Formula, Symmetry, Theory, Result
TiPd2Zn3, P4mm, DFT (r2SCAN), electric field gradient Vzz at Ti 0.62 ×10²¹ V/m²; Ti-site field-gradient asymmetry parameter 0.00; size of the Ti NMR quadrupolar coupling CQ 3.70 MHz; frequency of the uppermost Ti NQR line 0.794 MHz
FeCl2, C2/m, r2SCAN+U+rVV10, electric field gradient Vzz at Fe 20.3 ×10²¹ V/m²; Fe-site field-gradient asymmetry parameter 0.10; electric field gradient Vzz at Cl -2.57 ×10²¹ V/m²; Cl-site field-gradient asymmetry parameter 0.20; size of the Cl NMR quadrupolar coupling CQ 5.08 MHz; frequency of the uppermost Cl NQR line 2.56 MHz
Ti3CuC, Pm-3m, DFT (r2SCAN), electric field gradient Vzz at Ti -12.5 ×10²¹ V/m²; Ti-site field-gradient asymmetry parameter 0.00; size of the Ti NMR quadrupolar coupling CQ 74.5 MHz; frequency of the uppermost Ti NQR line 16.0 MHz; electric field gradient Vzz at Cu 0.00 ×10²¹ V/m²; electric field gradient Vzz at C 0.00 ×10²¹ V/m²
YNbFe2, P4/mmm, DFT (r2SCAN), electric field gradient Vzz at Y -9.79 ×10²¹ V/m²; Y-site field-gradient asymmetry parameter 0.08; electric field gradient Vzz at Nb 9.11 ×10²¹ V/m²; Nb-site field-gradient asymmetry parameter 0.06; size of the Nb NMR quadrupolar coupling CQ 70.5 MHz; frequency of the uppermost Nb NQR line 11.7 MHz
YCo2GeN, Cmcm, DFT (r2SCAN), electric field gradient Vzz at Y 4.18 ×10²¹ V/m²; Y-site field-gradient asymmetry parameter 0.48; electric field gradient Vzz at Co 2.42 ×10²¹ V/m²; Co-site field-gradient asymmetry parameter 0.62; size of the Co NMR quadrupolar coupling CQ 24.6 MHz; frequency of the uppermost Co NQR line 5.06 MHz
Ni2PtIn, I-4m2, DFT (r2SCAN), electric field gradient Vzz at In -3.19 ×10²¹ V/m²; In-site field-gradient asymmetry parameter 0.00; size of the In NMR quadrupolar coupling CQ 59.6 MHz; frequency of the uppermost In NQR line 9.94 MHz
Y2Ni2Ga, Immm, DFT (r2SCAN), electric field gradient Vzz at Ga 4.67 ×10²¹ V/m²; Ga-site field-gradient asymmetry parameter 0.81; size of the Ga NMR quadrupolar coupling CQ 19.3 MHz; frequency of the uppermost Ga NQR line 10.7 MHz
Na3CrH6, R-3, DFT (r2SCAN), electric field gradient Vzz at Cr -0.169 ×10²¹ V/m²; Cr-site field-gradient asymmetry parameter 0.00; size of the Cr NMR quadrupolar coupling CQ 0.613 MHz; frequency of the uppermost Cr NQR line 0.307 MHz; electric field gradient Vzz at H 0.81 ×10²¹ V/m²; H-site field-gradient asymmetry parameter 0.11
Mg4SnSe6, Cc, r2SCAN+rVV10, electric field gradient Vzz at Sn -6.82 ×10²¹ V/m²; Sn-site field-gradient asymmetry parameter 0.97
Nb3CrMn2, P4/mmm, DFT (r2SCAN), electric field gradient Vzz at Cr 1.42 ×10²¹ V/m²; Cr-site field-gradient asymmetry parameter 0.00; size of the Cr NMR quadrupolar coupling CQ 5.15 MHz; frequency of the uppermost Cr NQR line 2.58 MHz; electric field gradient Vzz at Mn -0.63 ×10²¹ V/m²; Mn-site field-gradient asymmetry parameter 0.00
SrRh4In2Ge4, I-42m, DFT (r2SCAN), electric field gradient Vzz at In -21.7 ×10²¹ V/m²; In-site field-gradient asymmetry parameter 0.53; size of the In NMR quadrupolar coupling CQ 405 MHz; frequency of the uppermost In NQR line 66.0 MHz; electric field gradient Vzz at Ge -19.0 ×10²¹ V/m²; Ge-site field-gradient asymmetry parameter 0.19
CoPdCu, P4/nmm, DFT (r2SCAN), electric field gradient Vzz at Co 0.48 ×10²¹ V/m²; Co-site field-gradient asymmetry parameter 0.00; size of the Co NMR quadrupolar coupling CQ 4.83 MHz; frequency of the uppermost Co NQR line 1.03 MHz; electric field gradient Vzz at Pd -0.01 ×10²¹ V/m²; electric field gradient Vzz at Cu -0.49 ×10²¹ V/m²
SmZnPO, R-3m, DFT (r2SCAN), electric field gradient Vzz at O -1.46 ×10²¹ V/m²; O-site field-gradient asymmetry parameter 0.00; size of the O NMR quadrupolar coupling CQ 0.906 MHz; frequency of the uppermost O NQR line 0.272 MHz
Mg2Be3(PO4)3(OH)·6H2O, P63, DFT (r2SCAN), electric field gradient Vzz at Be 0.24 ×10²¹ V/m²; Be-site field-gradient asymmetry parameter 0.17; size of the Be NMR quadrupolar coupling CQ 0.305 MHz; frequency of the uppermost Be NQR line 0.153 MHz; electric field gradient Vzz at P -1.21 ×10²¹ V/m²; P-site field-gradient asymmetry parameter 0.71
RhPt2Zn8, Immm, DFT (r2SCAN), electric field gradient Vzz at Rh -1.42 ×10²¹ V/m²
Ca2NiIr3Ge4, P-4m2, DFT (r2SCAN), electric field gradient Vzz at Ca 1.41 ×10²¹ V/m²; Ca-site field-gradient asymmetry parameter 0.29; size of the Ca NMR quadrupolar coupling CQ 1.39 MHz; frequency of the uppermost Ca NQR line 0.296 MHz; electric field gradient Vzz at Ni -2.13 ×10²¹ V/m²; Ni-site field-gradient asymmetry parameter 0.00
BiInS3, Pnma, r2SCAN+rVV10, electric field gradient Vzz at Bi -23.1 ×10²¹ V/m²; Bi-site field-gradient asymmetry parameter 0.54; size of the Bi NMR quadrupolar coupling CQ 235 MHz; frequency of the uppermost Bi NQR line 38.3 MHz; electric field gradient Vzz at In -5.96 ×10²¹ V/m²; In-site field-gradient asymmetry parameter 0.76
C16H15Cl2NO2S, P-1, r2SCAN+rVV10, electric field gradient Vzz at N -11.4 ×10²¹ V/m²; N-site field-gradient asymmetry parameter 0.11; size of the N NMR quadrupolar coupling CQ 5.62 MHz; frequency of the uppermost N NQR line 4.36 MHz; electric field gradient Vzz at S 5.13 ×10²¹ V/m²; S-site field-gradient asymmetry parameter 0.16
ScMg5Pt6, Cmmm, DFT (r2SCAN), electric field gradient Vzz at Sc -1.99 ×10²¹ V/m²; Sc-site field-gradient asymmetry parameter 0.31; size of the Sc NMR quadrupolar coupling CQ 10.6 MHz; frequency of the uppermost Sc NQR line 2.25 MHz
Sr3TeSe2, Immm, r2SCAN+rVV10, electric field gradient Vzz at Te 3.11 ×10²¹ V/m²; Te-site field-gradient asymmetry parameter 0.19; electric field gradient Vzz at Se 1.09 ×10²¹ V/m²; Se-site field-gradient asymmetry parameter 0.94
NpSn2F8, C2/m, r2SCAN+rVV10, electric field gradient Vzz at Sn -17.6 ×10²¹ V/m²; Sn-site field-gradient asymmetry parameter 0.38
BaGa2Te4, P4/nbm, r2SCAN+rVV10, electric field gradient Vzz at Ba 3.39 ×10²¹ V/m²; Ba-site field-gradient asymmetry parameter 0.00; size of the Ba NMR quadrupolar coupling CQ 19.3 MHz; frequency of the uppermost Ba NQR line 9.67 MHz; electric field gradient Vzz at Te -37.0 ×10²¹ V/m²; Te-site field-gradient asymmetry parameter 0.39
3R-TaSe2, R3m, r2SCAN+rVV10, electric field gradient Vzz at Ta -18.0 ×10²¹ V/m²; Ta-site field-gradient asymmetry parameter 0.06; size of the Ta NMR quadrupolar coupling CQ 1383 MHz; frequency of the uppermost Ta NQR line 296 MHz
Y6Bi3Sb2Te, C2/m, r2SCAN+rVV10, electric field gradient Vzz at Sb -1.00 ×10²¹ V/m²; Sb-site field-gradient asymmetry parameter 0.71; size of the Sb NMR quadrupolar coupling CQ 13.1 MHz; frequency of the uppermost Sb NQR line 3.64 MHz; electric field gradient Vzz at Te 1.67 ×10²¹ V/m²; Te-site field-gradient asymmetry parameter 0.97